r2SCAN+rVV10 predicts that triclinic KGeTe3 in P-1 has a single-crystal elastic constant C24 of 0.5 GPa, a single-crystal elastic constant C25 of -4.6 GPa, a single-crystal elastic constant C26 of -3.1 GPa, a single-crystal elastic constant C34 of -6.7 GPa, a single-crystal elastic constant C35 of 0.5 GPa and a single-crystal elastic constant C36 of 2.7 GPa.

r2SCAN predicts that orthorhombic CaPtGe2 in Cmcm has a single-crystal elastic constant C11 of 158 GPa, a single-crystal elastic constant C12 of 69.4 GPa, a single-crystal elastic constant C13 of 41.7 GPa, a single-crystal elastic constant C22 of 156 GPa, a single-crystal elastic constant C23 of 65.7 GPa and a single-crystal elastic constant C33 of 224 GPa.

r2SCAN predicts that monoclinic Hf2FeGe in P21/m has a single-crystal elastic constant C46 of 6.6 GPa.

r2SCAN+rVV10 gives NbI3 in C2/m a single-crystal elastic constant C11 of 24.5 GPa, a single-crystal elastic constant C12 of 6.0 GPa, a single-crystal elastic constant C13 of 6.4 GPa, a single-crystal elastic constant C22 of 24.6 GPa, a single-crystal elastic constant C23 of 6.3 GPa and a single-crystal elastic constant C33 of 40.9 GPa.

r2SCAN+rVV10 predicts that trigonal Sr3Se2S in P-3m1 has a single-crystal elastic constant C11 of 89.8 GPa, a single-crystal elastic constant C12 of 24.6 GPa, a single-crystal elastic constant C13 of 33.0 GPa, a single-crystal elastic constant C33 of 81.4 GPa, a single-crystal elastic constant C44 of 41.3 GPa and a single-crystal elastic constant C14 of 11.9 GPa.

r2SCAN+U predicts that monoclinic MnH2Se2O8 in P21/c has a single-crystal elastic constant C44 of 16.1 GPa, a single-crystal elastic constant C55 of 17.1 GPa, a single-crystal elastic constant C66 of 15.2 GPa, a single-crystal elastic constant C15 of -2.1 GPa, a single-crystal elastic constant C25 of -2.7 GPa and a single-crystal elastic constant C35 of -2.9 GPa.

r2SCAN predicts that Sc2HfTiN4 in P2/m has a single-crystal elastic constant C11 of 496 GPa, a single-crystal elastic constant C12 of 118 GPa, a single-crystal elastic constant C13 of 125 GPa, a single-crystal elastic constant C22 of 498 GPa, a single-crystal elastic constant C23 of 125 GPa and a single-crystal elastic constant C33 of 489 GPa.

r2SCAN gives ZrWCr in Imma a single-crystal elastic constant C44 of 72.6 GPa, a single-crystal elastic constant C55 of 62.0 GPa and a single-crystal elastic constant C66 of 58.9 GPa.

r2SCAN+rVV10 predicts that orthorhombic Rb3Fe2S4 in Pnma has a single-crystal elastic constant C44 of 13.3 GPa, a single-crystal elastic constant C55 of 14.3 GPa and a single-crystal elastic constant C66 of 14.7 GPa.

r2SCAN predicts that orthorhombic Y2Co2In in Immm has a single-crystal elastic constant C44 of 26.5 GPa, a single-crystal elastic constant C55 of 47.7 GPa and a single-crystal elastic constant C66 of 53.4 GPa.

r2SCAN gives orthorhombic Mg6Au5 in Immm a single-crystal elastic constant C11 of 133 GPa, a single-crystal elastic constant C12 of 67.9 GPa, a single-crystal elastic constant C13 of 36.5 GPa, a single-crystal elastic constant C22 of 109 GPa, a single-crystal elastic constant C23 of 65.2 GPa and a single-crystal elastic constant C33 of 129 GPa.

r2SCAN gives triclinic Ca2LaRuO6 in P-1 a single-crystal elastic constant C45 of 7.8 GPa, a single-crystal elastic constant C46 of 3.6 GPa and a single-crystal elastic constant C56 of 3.6 GPa.

r2SCAN gives Y2Co3 in Immm a single-crystal elastic constant C44 of 20.0 GPa, a single-crystal elastic constant C55 of 34.2 GPa and a single-crystal elastic constant C66 of 47.3 GPa.

r2SCAN gives orthorhombic Sc3P2S in Immm a single-crystal elastic constant C11 of 197 GPa, a single-crystal elastic constant C12 of 37.1 GPa, a single-crystal elastic constant C13 of 75.5 GPa, a single-crystal elastic constant C22 of 242 GPa, a single-crystal elastic constant C23 of 36.4 GPa and a single-crystal elastic constant C33 of 196 GPa.

r2SCAN gives LiSrGaN2 in C2/m a single-crystal elastic constant C46 of 2.5 GPa.

r2SCAN gives orthorhombic Co6Ge2Si in Amm2 a single-crystal elastic constant C44 of 83.4 GPa, a single-crystal elastic constant C55 of 109 GPa and a single-crystal elastic constant C66 of 87.4 GPa.

r2SCAN gives orthorhombic Ca3Zn8In3 in Immm a single-crystal elastic constant C44 of 33.2 GPa, a single-crystal elastic constant C55 of 28.5 GPa and a single-crystal elastic constant C66 of 39.9 GPa.

r2SCAN gives monoclinic ZrAuZn3 in P21/m a single-crystal elastic constant C44 of 90.6 GPa, a single-crystal elastic constant C55 of 47.2 GPa, a single-crystal elastic constant C66 of 53.6 GPa, a single-crystal elastic constant C15 of 5.1 GPa, a single-crystal elastic constant C25 of 3.0 GPa and a single-crystal elastic constant C35 of -2.0 GPa.

r2SCAN+rVV10 gives monoclinic BiInSe2 in C2/m a single-crystal elastic constant C11 of 132 GPa, a single-crystal elastic constant C12 of 21.4 GPa, a single-crystal elastic constant C13 of 18.1 GPa, a single-crystal elastic constant C22 of 72.9 GPa, a single-crystal elastic constant C23 of 25.9 GPa and a single-crystal elastic constant C33 of 55.7 GPa.

r2SCAN+U gives triclinic Mn3CrO6 in P1 a single-crystal elastic constant C24 of 23.0 GPa, a single-crystal elastic constant C25 of -7.9 GPa, a single-crystal elastic constant C26 of 1.9 GPa, a single-crystal elastic constant C34 of 26.5 GPa, a single-crystal elastic constant C35 of -8.9 GPa and a single-crystal elastic constant C36 of 1.9 GPa.

r2SCAN gives PbZrO4 in I41/a a single-crystal elastic constant C11 of 353 GPa, a single-crystal elastic constant C12 of 121 GPa, a single-crystal elastic constant C13 of 94.8 GPa, a single-crystal elastic constant C33 of 249 GPa, a single-crystal elastic constant C44 of 29.5 GPa and a single-crystal elastic constant C66 of 10.7 GPa.

r2SCAN+rVV10 gives monoclinic C2H2KN5O2 in P21/c a single-crystal elastic constant C11 of 17.6 GPa, a single-crystal elastic constant C12 of 18.5 GPa, a single-crystal elastic constant C13 of 16.4 GPa, a single-crystal elastic constant C22 of 30.7 GPa, a single-crystal elastic constant C23 of 20.7 GPa and a single-crystal elastic constant C33 of 40.5 GPa.

r2SCAN predicts that triclinic NaLiAs2S4 in P1 has a single-crystal elastic constant C44 of 7.6 GPa, a single-crystal elastic constant C55 of 9.9 GPa, a single-crystal elastic constant C66 of 9.5 GPa, a single-crystal elastic constant C14 of -0.4 GPa, a single-crystal elastic constant C15 of 3.2 GPa and a single-crystal elastic constant C16 of 0.4 GPa.

r2SCAN+rVV10 gives AgAuSe4 in P21/m a single-crystal elastic constant C46 of 5.7 GPa.

r2SCAN predicts that tetragonal Y2ZrAs3 in I4/mmm has a single-crystal elastic constant C11 of 173 GPa, a single-crystal elastic constant C12 of 80.7 GPa, a single-crystal elastic constant C13 of 28.2 GPa, a single-crystal elastic constant C33 of 230 GPa, a single-crystal elastic constant C44 of 48.2 GPa and a single-crystal elastic constant C66 of 96.8 GPa.

r2SCAN+rVV10 predicts that monoclinic C17H15BrO in C2 has a single-crystal elastic constant C46 of -1.4 GPa.

r2SCAN gives PtSi3P2 in P1 a single-crystal elastic constant C24 of -30.5 GPa, a single-crystal elastic constant C25 of -27.1 GPa, a single-crystal elastic constant C26 of 13.6 GPa, a single-crystal elastic constant C34 of 18.0 GPa, a single-crystal elastic constant C35 of 16.8 GPa and a single-crystal elastic constant C36 of -8.3 GPa.

r2SCAN predicts that MgRh3O6 in P2/m has a single-crystal elastic constant C44 of 52.4 GPa, a single-crystal elastic constant C55 of 83.5 GPa, a single-crystal elastic constant C66 of 47.2 GPa, a single-crystal elastic constant C15 of -14.2 GPa, a single-crystal elastic constant C25 of -19.3 GPa and a single-crystal elastic constant C35 of -8.3 GPa.

r2SCAN+rVV10 predicts that triclinic C6H5N2Cl in P-1 has a single-crystal elastic constant C44 of 6.5 GPa, a single-crystal elastic constant C55 of 7.3 GPa, a single-crystal elastic constant C66 of 5.8 GPa, a single-crystal elastic constant C14 of 1.1 GPa, a single-crystal elastic constant C15 of 4.4 GPa and a single-crystal elastic constant C16 of -4.9 GPa.

r2SCAN gives TiCoC in P-62m a single-crystal elastic constant C11 of 496 GPa, a single-crystal elastic constant C12 of 139 GPa, a single-crystal elastic constant C13 of 183 GPa, a single-crystal elastic constant C33 of 475 GPa and a single-crystal elastic constant C44 of 189 GPa.

r2SCAN predicts that monoclinic TaVSb4 in Cm has a single-crystal elastic constant C46 of 7.7 GPa.

r2SCAN predicts that triclinic Ti(IO3)4 in P-1 has a single-crystal elastic constant C11 of 80.9 GPa, a single-crystal elastic constant C12 of 24.8 GPa, a single-crystal elastic constant C13 of 18.7 GPa, a single-crystal elastic constant C22 of 36.5 GPa, a single-crystal elastic constant C23 of 13.0 GPa and a single-crystal elastic constant C33 of 47.0 GPa.